{"formula": "pure-silica chabazite (SiO2)", "sg": "R-3m", "xc": "r²SCAN", "vibrational contribution to the entropy at 50 K [J/(mol K)]": 4.5, "vibrational contribution to the entropy at 100 K [J/(mol K)]": 12.6, "vibrational contribution to the entropy at 200 K [J/(mol K)]": 29.4, "vibrational contribution to the entropy at 298 K [J/(mol K)]": 45.0, "vibrational contribution to the entropy at 600 K [J/(mol K)]": 82.5, "vibrational contribution to the entropy at 1000 K [J/(mol K)]": 116.1, "experimental value": "SiO2 (quartz, P3121): standard entropy = 42.1 J/(mol K) (298 K)"}
{"formula": "Cu2CdSnSe2S2", "sg": "C2", "xc": "r²SCAN", "vibrational contribution to the entropy at 50 K [J/(mol K)]": 46.4, "vibrational contribution to the entropy at 100 K [J/(mol K)]": 116.8, "vibrational contribution to the entropy at 200 K [J/(mol K)]": 224.0, "vibrational contribution to the entropy at 298 K [J/(mol K)]": 296.8, "vibrational contribution to the entropy at 600 K [J/(mol K)]": 432.0, "vibrational contribution to the entropy at 1000 K [J/(mol K)]": 532.8}
{"formula": "SnGeO4", "sg": "Cmmm", "xc": "r²SCAN", "vibrational contribution to the entropy at 50 K [J/(mol K)]": 3.6, "vibrational contribution to the entropy at 100 K [J/(mol K)]": 18.0, "vibrational contribution to the entropy at 200 K [J/(mol K)]": 57.6, "vibrational contribution to the entropy at 298 K [J/(mol K)]": 95.4, "vibrational contribution to the entropy at 600 K [J/(mol K)]": 181.8, "vibrational contribution to the entropy at 1000 K [J/(mol K)]": 253.8}
{"formula": "C8H24Cl4N2Pb", "sg": "Cmc21", "xc": "r²SCAN+rVV10", "vibrational contribution to the entropy at 50 K [J/(mol K)]": 94, "vibrational contribution to the entropy at 100 K [J/(mol K)]": 218, "vibrational contribution to the entropy at 200 K [J/(mol K)]": 402, "vibrational contribution to the entropy at 298 K [J/(mol K)]": 534, "vibrational contribution to the entropy at 600 K [J/(mol K)]": 854, "vibrational contribution to the entropy at 1000 K [J/(mol K)]": 1178}
{"formula": "Li5TcO6", "sg": "C2/m", "xc": "r²SCAN", "vibrational contribution to the entropy at 50 K [J/(mol K)]": 5, "vibrational contribution to the entropy at 100 K [J/(mol K)]": 26, "vibrational contribution to the entropy at 200 K [J/(mol K)]": 104, "vibrational contribution to the entropy at 298 K [J/(mol K)]": 182, "vibrational contribution to the entropy at 600 K [J/(mol K)]": 359, "vibrational contribution to the entropy at 1000 K [J/(mol K)]": 504}
{"formula": "B20 PtAl", "sg": "P213", "xc": "r²SCAN", "vibrational contribution to the entropy at 50 K [J/(mol K)]": 6.6, "vibrational contribution to the entropy at 100 K [J/(mol K)]": 20.6, "vibrational contribution to the entropy at 200 K [J/(mol K)]": 44.8, "vibrational contribution to the entropy at 298 K [J/(mol K)]": 62.0, "vibrational contribution to the entropy at 600 K [J/(mol K)]": 95.2, "vibrational contribution to the entropy at 1000 K [J/(mol K)]": 120.2}
{"formula": "Mn2CrTaO6", "sg": "R3", "xc": "r²SCAN+U", "vibrational contribution to the entropy at 50 K [J/(mol K)]": 10, "vibrational contribution to the entropy at 100 K [J/(mol K)]": 44, "vibrational contribution to the entropy at 200 K [J/(mol K)]": 124, "vibrational contribution to the entropy at 298 K [J/(mol K)]": 194, "vibrational contribution to the entropy at 600 K [J/(mol K)]": 345, "vibrational contribution to the entropy at 1000 K [J/(mol K)]": 467}
{"formula": "ordered BeSiAs1.5P0.5", "sg": "C2", "xc": "r²SCAN", "vibrational contribution to the entropy at 50 K [J/(mol K)]": 4.8, "vibrational contribution to the entropy at 100 K [J/(mol K)]": 20.4, "vibrational contribution to the entropy at 200 K [J/(mol K)]": 54.4, "vibrational contribution to the entropy at 298 K [J/(mol K)]": 83.2, "vibrational contribution to the entropy at 600 K [J/(mol K)]": 144.8, "vibrational contribution to the entropy at 1000 K [J/(mol K)]": 194.0}
{"formula": "GeSi", "sg": "C2/m", "xc": "r²SCAN", "vibrational contribution to the entropy at 50 K [J/(mol K)]": 4.0, "vibrational contribution to the entropy at 100 K [J/(mol K)]": 14.2, "vibrational contribution to the entropy at 200 K [J/(mol K)]": 34.2, "vibrational contribution to the entropy at 298 K [J/(mol K)]": 50.2, "vibrational contribution to the entropy at 600 K [J/(mol K)]": 82.2, "vibrational contribution to the entropy at 1000 K [J/(mol K)]": 107.0}
{"formula": "Ca2SnO4", "sg": "Pbam", "xc": "r²SCAN", "vibrational contribution to the entropy at 50 K [J/(mol K)]": 4.9, "vibrational contribution to the entropy at 100 K [J/(mol K)]": 25.9, "vibrational contribution to the entropy at 200 K [J/(mol K)]": 81.2, "vibrational contribution to the entropy at 298 K [J/(mol K)]": 131.6, "vibrational contribution to the entropy at 600 K [J/(mol K)]": 238.7, "vibrational contribution to the entropy at 1000 K [J/(mol K)]": 324.8, "experimental value": "standard entropy = 128.3 J/(mol K) (298 K)"}
{"formula": "Al2GeSe", "sg": "I-42d", "xc": "r²SCAN", "vibrational contribution to the entropy at 50 K [J/(mol K)]": 11.2, "vibrational contribution to the entropy at 100 K [J/(mol K)]": 36.8, "vibrational contribution to the entropy at 200 K [J/(mol K)]": 82.4, "vibrational contribution to the entropy at 298 K [J/(mol K)]": 116.4, "vibrational contribution to the entropy at 600 K [J/(mol K)]": 182.0, "vibrational contribution to the entropy at 1000 K [J/(mol K)]": 232.0}
{"formula": "Gd3Sb5O12", "sg": "I-43m", "xc": "r²SCAN", "vibrational contribution to the entropy at 50 K [J/(mol K)]": 48, "vibrational contribution to the entropy at 100 K [J/(mol K)]": 148, "vibrational contribution to the entropy at 200 K [J/(mol K)]": 336, "vibrational contribution to the entropy at 298 K [J/(mol K)]": 486, "vibrational contribution to the entropy at 600 K [J/(mol K)]": 796, "vibrational contribution to the entropy at 1000 K [J/(mol K)]": 1042}
{"formula": "Hf2Ni", "sg": "I4/mcm", "xc": "r²SCAN", "vibrational contribution to the entropy at 50 K [J/(mol K)]": 16.2, "vibrational contribution to the entropy at 100 K [J/(mol K)]": 47.1, "vibrational contribution to the entropy at 200 K [J/(mol K)]": 91.8, "vibrational contribution to the entropy at 298 K [J/(mol K)]": 120.0, "vibrational contribution to the entropy at 600 K [J/(mol K)]": 171.3, "vibrational contribution to the entropy at 1000 K [J/(mol K)]": 209.4}
{"formula": "TaSn2", "sg": "Fddd", "xc": "r²SCAN", "vibrational contribution to the entropy at 50 K [J/(mol K)]": 18.0, "vibrational contribution to the entropy at 100 K [J/(mol K)]": 50.7, "vibrational contribution to the entropy at 200 K [J/(mol K)]": 95.7, "vibrational contribution to the entropy at 298 K [J/(mol K)]": 124.2, "vibrational contribution to the entropy at 600 K [J/(mol K)]": 175.8, "vibrational contribution to the entropy at 1000 K [J/(mol K)]": 213.9}
{"formula": "rutile MgF2", "sg": "P42/mnm", "xc": "r²SCAN", "vibrational contribution to the entropy at 50 K [J/(mol K)]": 1.8, "vibrational contribution to the entropy at 100 K [J/(mol K)]": 10.2, "vibrational contribution to the entropy at 200 K [J/(mol K)]": 34.2, "vibrational contribution to the entropy at 298 K [J/(mol K)]": 56.1, "vibrational contribution to the entropy at 600 K [J/(mol K)]": 102.3, "vibrational contribution to the entropy at 1000 K [J/(mol K)]": 139.2, "experimental value": "standard entropy = 57.2 J/(mol K) (rutile, 298 K)"}
{"formula": "HfGeO4", "sg": "I41/amd", "xc": "r²SCAN", "vibrational contribution to the entropy at 50 K [J/(mol K)]": 5.4, "vibrational contribution to the entropy at 100 K [J/(mol K)]": 24.6, "vibrational contribution to the entropy at 200 K [J/(mol K)]": 70.2, "vibrational contribution to the entropy at 298 K [J/(mol K)]": 109.2, "vibrational contribution to the entropy at 600 K [J/(mol K)]": 195.6, "vibrational contribution to the entropy at 1000 K [J/(mol K)]": 267.6}